## Y2IrAs in Amm2
r²SCAN results
plasma frequency ωp: 2.27 eV
rms Fermi velocity ⟨v_F²⟩^(1/2): 4.12 ×10⁵ m/s
λ × ρ0: 44.3 ×10⁻¹⁶ Ω m²
ωp,min: 0.92 eV
plasma frequency along the direction where it is highest: 2.97 eV
electrical resistivity times electron mean free path (ρ·λ) for transport along the best axis: 31.9 ×10⁻¹⁶ Ω m²

## Mo2NiP3 in C2/m
r²SCAN results
plasma frequency ωp: 2.50 eV
rms Fermi velocity ⟨v_F²⟩^(1/2): 2.73 ×10⁵ m/s
λ × ρ0: 23.1 ×10⁻¹⁶ Ω m²
ωp,min: 2.24 eV
plasma frequency along the direction where it is highest: 2.76 eV
electrical resistivity times electron mean free path (ρ·λ) for transport along the best axis: 19.3 ×10⁻¹⁶ Ω m²